Computed values

Within Boltzmann equation in r²SCAN+U, with Mg's mass set to 58.7, NiMgO2 in R-3m (temperature: 300, mass of: Mg, mass: 58.7) is found to have an average phonon linewidth-to-frequency ratio at 300 K from the r2SCAN+U Boltzmann transport equation with the mass of one element modified of 1.70 %, a relative coherence contribution to the lattice thermal conductivity at 300 K (BTE, r2SCAN+U, mass of one element modified) of 1.00 %, a 4ph share of the total scattering rate of heat-carrying phonons at 300 K (r2SCAN+U phonon BTE, mass substitution on one element) of 5.0 % and a phonon mean free path at 50% cumulative lattice thermal conductivity at 300 K (BTE, r2SCAN+U, one element's mass changed) of 76.5 nm.